Calculations on NiSeO3·2H2O (No. 14) with r2SCAN+U yield a TCW of -15 K.
Calculations on interstitial S in MgCd4S5 (I-4) with r2SCAN+rVV10 with HSE06 band edges yield an unpaired-spin count for q = +2 of 0.00, an unpaired-spin count for q = +1 of 1 and an unpaired-spin count for q = 0 of 0.00.
With DFT-r2SCAN, we obtain for Ba3W2O9 (No. 167) (temperature: 300 K) a third-order anharmonic force in classically sampled thermal configurations as a percent of the harmonic force of 15, a percentage contribution of four-phonon processes to the scattering of heat-carrying phonons of 12 and a coherences' conductivity κC as a percentage of total lattice thermal conductivity of 23.
Calculations on Cs2KIrCl6 (Fm-3m) with r2SCAN+rVV10 yield a theoretical energy band gap of 2.35 eV.
With HSE06+SOC, we obtain for electrons in Ba3Al2S6 (C2/c) a thermoelectric power at 900 K and a carrier density of 1e+18 cm⁻³ of -724 μV K⁻¹, a thermoelectric power at 900 K and a carrier density of 1e+19 cm⁻³ of -526 μV K⁻¹, a thermoelectric power at 900 K and a carrier density of 1e+20 cm⁻³ of -328 μV K⁻¹ and a thermoelectric power at 900 K and a carrier density of 1e+21 cm⁻³ of -138 μV K⁻¹.
Calculations on Ba2LaF7 (No. 8) with DFT-r2SCAN yield an average QTAIM atomic volume of Ba of 23.4 Å³, an average QTAIM atomic volume of La of 17.5 Å³ and an average QTAIM atomic volume of F of 14.3 Å³.
Calculations on Ag2Zn3Al3 (No. 12) with DFT-r2SCAN yield a spectral width of the indefinite-permittivity range of 0.00 eV and an interband ε2 averaged over 800–2500 nm of 56.
With r2SCAN+rVV10, we obtain for Hg2CdTe2S (No. 36) an average Bader charge of Hg of 0.28 e, an average Bader charge of Cd of 0.78 e, an average Bader charge of Te of -0.29 e and an average Bader charge of S of -0.76 e.
Calculations on Sn2(PO4)Cl (No. 40) with DFT-r2SCAN yield a B0 of 34 GPa.
Calculations on CsMgBiPo3 (No. 11) with r2SCAN+rVV10 yield an average Bader charge of Cs of 0.76 e, an average Bader charge of Mg of 1.56 e, an average Bader charge of Bi of 0.66 e and an average Bader charge of Po of -0.99 e.
Calculations on Mo2BSi (No. 194) with DFT-r2SCAN yield a V/N of 13.0 A^3/atom.
With LC-ωPBE, we obtain for CsRbHCl (No. 160) ((0001) plane strained biaxially by -0.8%) a lowest ω_opt(Γ) (< 0 if imaginary) of 49.42 cm^-1.
With DFT-HSE06, we obtain for Li4RaB2N4 (No. 15) a theoretical minimum direct band gap of 4.11 eV, a theoretical SOC-corrected band gap of 3.73 eV and a theoretical min. direct gap (incl. SOC) of 4.11 eV.
With r2SCAN+U, we obtain for YMnGeO5 (P-1) (at 600 K) a third-order anharmonic force in classically sampled thermal configurations as a percent of the harmonic force of 20, a percentage contribution of four-phonon processes to the scattering of heat-carrying phonons of 21 and a coherences' conductivity κC as a percentage of total lattice thermal conductivity of 31.
Calculations on Hf2MnCo6 (No. 69) with DFT-r2SCAN yield an average Bader charge of Hf of 1.56 e, an average Bader charge of Mn of 0.00 e and an average Bader charge of Co of -0.52 e.
With DFT-r2SCAN, we obtain for Nb2WRh (No. 123) an average Bader charge of Nb of 0.94 e, an average Bader charge of W of -0.69 e and an average Bader charge of Rh of -1.20 e.